First-principles data

When the point defect V$_{\mathrm{Sn}}^{0}$ in intermetallic Zr$_5$ZnSn$_3$ (P6$_3$/mcm, no. 193) (at the Sn-rich extreme) is calculated with DFT (r2SCAN), the formation energy without structural relaxation is 4.18 eV. We ran DFT (r2SCAN) on the point defect V$_{\mathrm{B}}^{0}$ in Fe$_2$AlB$_2$ (iron aluminum boride) (Cmmm, no. 65) (at the B-rich extreme) and found that its formation energy without structural relaxation is 1.28 eV and its total magnetic moment change ΔM is -2.7 μ_B. When the point defect V$_{\mathrm{Mo}}^{0}$ in A15 Mo$_3$Si (Pm-3n, no. 223) (at the Mo-rich extreme) is calculated with DFT (r2SCAN), the formation energy without structural relaxation is 2.80 eV and the total magnetic moment change ΔM is 0.0 μ_B. When the point defect V$_{\mathrm{As}}^{0}$ in SrCaMgAs$_2$ (strontium calcium magnesium arsenide) (Cmc2$_1$, no. 36) (lattice site 4a (0 0.17 0.55), μ_As at the As-rich limit) is calculated with r²SCAN+rVV10, the formation energy without structural relaxation is 4.38 eV. When the point defect V$_{\mathrm{Fe}}^{0}$ in intermetallic FeSn$_2$ (I4/mcm, no. 140) (at the Fe-rich extreme) is calculated with DFT (r2SCAN), the formation energy without structural relaxation is 0.76 eV and the total magnetic moment change ΔM is 2.4 μ_B. When the point defect V$_{\mathrm{Fe}}^{0}$ in Li$_3$FeN$_2$ (lithium iron nitride) (Ibam, no. 72) (at the Fe-rich extreme) is calculated with DFT (r2SCAN) (remark: ends as Li on Fe's site beside a vacancy of Li), the formation energy without structural relaxation is 4.76 eV and the total magnetic moment change ΔM is 2 μ_B. We ran DFT (r2SCAN) on the point defect V$_{\mathrm{Ru}}^{0}$ in RuPS (P2$_1$/c, no. 14) (at the Ru-rich extreme) and found that its formation energy without structural relaxation is 5.00 eV and its total magnetic moment change ΔM is 0.0 μ_B. When the point defect V$_{\mathrm{Te}}^{0}$ in BaCuTe$_2$O$_7$ (Ama2, no. 40) (Te-rich growth, Wyckoff site 4b at x = 0.25, y = 0.43, z = 0.24) is calculated with DFT (r2SCAN), the formation energy without structural relaxation is 8.51 eV and the total magnetic moment change ΔM is 2 μ_B. When the point defect V$_{\mathrm{Mn}}^{0}$ in AgMn$_2$InTe$_4$ (silver manganese indium telluride) (I-42m, no. 121) (at the Mn-rich extreme) is calculated with r²SCAN+rVV10, the formation energy without structural relaxation is 2.66 eV and the total magnetic moment change ΔM is 3 μ_B. When a neutral Ta vacancy in AlTaO4 (C2/m) (Ta-rich) is calculated with DFT (r2SCAN), the formation energy without structural relaxation is 19.55 eV and the total magnetic moment change ΔM is 1 μ_B. We ran DFT (r2SCAN) on the point defect V$_{\mathrm{Mn}}^{0}$ in hexagonal Mn$_3$Ga (at the Mn-rich extreme) and found that its formation energy without structural relaxation is 1.12 eV and its total magnetic moment change ΔM is -4.2 μ_B. We ran DFT (r2SCAN) on a neutral Mo vacancy in Y2Mo3Si4 (P21/c) (site 4e at 0.25 0.66 0.25, Mo-rich) and found that its formation energy without structural relaxation is 2.84 eV and its total magnetic moment change ΔM is 0.0 μ_B. We ran DFT (r2SCAN) on a neutral W vacancy in Sc2W3Si4 (Pnma) (site 8d at 0.17 0.62 0.33, W-rich) and found that its formation energy without structural relaxation is 2.17 eV and its total magnetic moment change ΔM is 0.0 μ_B. We ran DFT (r2SCAN) on the point defect V$_{\mathrm{Fe}}^{0}$ in monoclinic FeGe (Wyckoff 2c, x = 0, y = 0, z = 0.5, iron-rich) and found that its formation energy without structural relaxation is 0.65 eV and its total magnetic moment change ΔM is -2 μ_B. When the point defect V$_{\mathrm{B}}^{0}$ in Cr$_5$B$_2$P (I4/mcm, no. 140) (at the B-rich extreme) is calculated with DFT (r2SCAN), the formation energy without structural relaxation is 2.26 eV and the total magnetic moment change ΔM is -2.1 μ_B. We ran r²SCAN+rVV10 on the point defect V$_{\mathrm{As}}^{0}$ in Ba$_8$As$_4$Br$_3$Cl (R-3m, no. 166) (lattice site 3a (0 0 0), μ_As at the As-rich limit) and found that its formation energy without structural relaxation is 3.77 eV. We ran DFT (r2SCAN) on a neutral missing Ge atom (V_Ge) in stannite Cu2ZnGeS4 (I-42m) (Ge-rich conditions) and found that its formation energy without structural relaxation is 3.93 eV. We ran DFT (r2SCAN) on the point defect V$_{\mathrm{O}}^{0}$ in orthorhombic LaInO$_3$ (8d site (0.2, 0.56, 0.7), O-rich conditions) and found that its formation energy without structural relaxation is 5.33 eV and its total magnetic moment change ΔM is 0.0 μ_B. We ran DFT (r2SCAN) on the point defect V$_{\mathrm{Al}}^{0}$ in BaAlGe (barium aluminum germanide) (P-6m2, no. 187) (at the Al-rich extreme) and found that its formation energy without structural relaxation is 1.13 eV. We ran DFT (r2SCAN) on the point defect V$_{\mathrm{Cr}}^{0}$ in Co$_2$CrGa Heusler alloy (at the Cr-rich extreme) (remark: ends as Co on Cr's site beside a vacancy of Co) and found that its formation energy without structural relaxation is 2.63 eV and its total magnetic moment change ΔM is 3.7 μ_B. When a neutral Ba vacancy in BaCuF6 (R-3m) (Ba-rich) is calculated with DFT (r2SCAN) (remark: Another defect let the crystal relax to a form that is 7 meV per atom lower, so the crystal may be unstable, though in a metal so small a gain may come from the sampling of k-points), the formation energy without structural relaxation is 14.96 eV and the total magnetic moment change ΔM is -2 μ_B. When the point defect V$_{\mathrm{Zn}}^{0}$ in intermetallic Mg$_3$ZnGa (C2/m, no. 12) (at the Zn-rich extreme) is calculated with DFT (r2SCAN), the formation energy without structural relaxation is 0.65 eV. When the point defect V$_{\mathrm{Al}}^{0}$ in intermetallic Fe$_3$Co$_4$Al (P4/mmm, no. 123) (at the Al-rich extreme) is calculated with DFT (r2SCAN) (remark: ends as Co on Al's site beside a vacancy of Co), the formation energy without structural relaxation is 3.66 eV and the total magnetic moment change ΔM is 1.8 μ_B. We ran DFT (r2SCAN) on the point defect V$_{\mathrm{Al}}^{0}$ in SrAl$_2$Si$_2$ (strontium aluminum silicide) (P-3m1, no. 164) (at the Al-rich extreme) and found that its formation energy without structural relaxation is 2.84 eV. When the point defect V$_{\mathrm{In}}^{0}$ in MgInAlSe$_4$ (magnesium indium aluminum selenide) (I-4, no. 82) (at the In-rich extreme) is calculated with r²SCAN+rVV10, the formation energy without structural relaxation is 5.24 eV. We ran DFT (r2SCAN) on a neutral Se vacancy in Zn8Se7S (F-43m) (site 4a at 0 0 0, Se-rich) and found that its formation energy without structural relaxation is 4.54 eV and its total magnetic moment change ΔM is 0.0 μ_B. When a neutral Nb vacancy in A15 Nb3Pt (Pm-3n) (Nb-rich) is calculated with DFT (r2SCAN), the formation energy without structural relaxation is 2.54 eV and the total magnetic moment change ΔM is 0.0 μ_B. When the point defect V$_{\mathrm{As}}^{0}$ in Bi$_2$AsS$_2$ (C2/m, no. 12) (at the As-rich extreme) is calculated with r²SCAN+rVV10, the formation energy without structural relaxation is 2.08 eV and the total magnetic moment change ΔM is 1 μ_B. We ran DFT (r2SCAN) on the point defect V$_{\mathrm{Y}}^{0}$ in orthorhombic LaYO$_3$ (at the Y-rich extreme) and found that its formation energy without structural relaxation is 15.55 eV and its total magnetic moment change ΔM is 1 μ_B. We ran DFT (r2SCAN) on the point defect V$_{\mathrm{Nb}}^{0}$ in monoclinic double perovskite Sr$_2$YNbO$_6$ (at the Nb-rich extreme) and found that its formation energy without structural relaxation is 19.26 eV and its total magnetic moment change ΔM is 1 μ_B. We ran DFT (r2SCAN) on a neutral O vacancy in ZnO (F-43m) (O-rich) and found that its formation energy without structural relaxation is 4.43 eV and its total magnetic moment change ΔM is 0.0 μ_B. When the point defect V$_{\mathrm{O}}^{0}$ in Gd$_2$Zn(SO$_4$)$_2$(TeO$_3$)$_2$ (P-1, no. 2) (Wyckoff position 2i (0.13, 0.77, 0.93), O-rich limit) is calculated with DFT (r2SCAN), the formation energy without structural relaxation is 3.27 eV and the total magnetic moment change ΔM is 0.0 μ_B.